Mn$_2$Co$_4$GeSi (space group Amm2) was studied in phonons alone in PBEsol, with the spins held in order, at 300 K, where its phonon-limited electron mean free path at 300 K equals 10.9 nm and its intrinsic (phonon-limited) resistivity ρ at 300 K equals 16.38 μΩ·cm. Within phonons alone in PBEsol, with the spins held in order, at 300 K, Ni$_{14}$GaAs (space group P4/mmm) is found to have a phonon-limited electron mean free path at 300 K of 11.5 nm and an intrinsic (phonon-limited) resistivity ρ at 300 K of 14.46 μΩ·cm.